DFT results

According to r²SCAN, the Sᵢ defect in Pt₃MoSi₄ (Pnma) has an interstitial sulfur binding energy of -4.19 eV, a ΔV on adding one S atom of 26.8 Å³ and a change in total magnetic moment of the cell on adding one S atom of 0.00 μB. At the r²SCAN level, interstitial S in Sr5La5CuNi4O20 (P1) shows an interstitial sulfur binding energy of -2.03 eV, a ΔV on adding one S atom of 38.6 Å³ and a change in total magnetic moment of the cell on adding one S atom of 4 μB.